Ga2PtRh3 in Pmc21 by r²SCAN → L* (CIELAB colour) 84, CIELAB a* (+ red, − green) -1, b* (CIELAB color) 5, chroma in the CIE L*a*b* colour space 5
PbSb2O6-type SrSb2O6 (10-10), outermost layer half a plane of SrO2, subsurface Sb, from the bulk band edges by HSE → surface ionisation energy 7.91 eV
SnAl2OCl6 in P21/c by r²SCAN+rVV10 shifted to the HSE06 gap → real part of the refractive index at 589 nm with the electric field 11° off the a axis 1.80, n (E ∥ b, λ = 589 nm) 1.82, 589 nm refractive index for polarization 31° off the c-axis 1.83
SnBeAsP in I212121, C incorporated on the As sublattice (C(As)) by DD-RSH-CAM → transition level ε(0/−) measured from the VBM 0.03 eV, transition level ε(0/−) measured down from the CBM 1.38 eV
baddeleyite-type HfO2, Si incorporated on the Hf sublattice complexed with Sc incorporated on the Hf sublattice (Si(Hf)–Sc(Hf)) by PBE0 (remark: some electrons of Sc_Hf–Si_Hf(-3) may be the host's own) → transition level ε(2−/3−) measured from the VBM 5.70 eV
Zn3Cd4Se7 in R3m by Stillinger-Weber (force field) → bulk modulus 59 GPa
SrLi2GeO2S2 in C2 by r²SCAN → absolute value of eQV_zz/h at the strontium nucleus 72.8 MHz, frequency of the uppermost Sr NQR line 12.0 MHz, Ge-site V_zz 5.43 ×10²¹ V/m², Ge quadrupolar asymmetry parameter η_Q 0.83, absolute value of eQV_zz/h at the germanium nucleus 25.7 MHz, frequency of the uppermost Ge NQR line 4.04 MHz
IrKSe2 in R-3m by r²SCAN → mean atomic volume 22.9 Å³/atom
C12H12HoNaO12 (001) in C2221, outermost layer 2 H (out of CH2), subsurface O, O, O, C (out of CH2) and H, from the bulk band edges by HSE (remark: 4f levels left out) → surface electron affinity χ 3.01 eV
Cd4KP3 in R-3m by r²SCAN → mean Bader atomic volume of potassium 21.3 Å³, mean Bader atomic volume of cadmium 21.7 Å³, mean Bader atomic volume of phosphorus 29.3 Å³
WTb3B7 in Cmcm by r²SCAN → real part of the dielectric function at 633 nm 7.7, ε″(633 nm) 14
CaVZnF6 in P312, +3.6% biaxial strain in the (0001) plane, other dimensions held by GGA-PBEsol → lowest q = 0 optical phonon frequency ν_opt (minus sign if imaginary) 120.5 cm⁻¹
VTa3C4 in Pm-3m, -0.8% uniaxial deformation along [001] by GGA-PBEsol → average DOS within approximately ±0.2 eV of the Fermi level 0.434 states/eV per atom, energy relative to the unstrained structure 1.402 meV per atom, σ (uniaxial, tension positive) -5.108 GPa
Ni2LaGeSb in P4/nmm by r²SCAN (remark: metallic, and in good metals electrons carry most of the heat) → longitudinal sound velocity 4.63 km s⁻¹, minimum lattice thermal conductivity κ_min 0.74 W/m-K
Zn2PdRh in P4/mmm by WC → average DOS within approximately ±0.2 eV of the Fermi level 0.240 states/eV per atom
MnCoRbCl6 in P1 by HSE → calculated E_g^dir 1.81 eV